Simulation summary

HSE predicts that Al on Hf's site next to Sc on Hf's site in monoclinic HfO2 (P21/c) (remark: the host may rearrange around Al_Hf–Sc_Hf(0); the host may rearrange around Al_Hf(+1); the host may rearrange around Sc_Hf(+1)) has a binding energy (positive if they attract) (Fermi level at the host's own trapped hole's level) of 1.10 eV.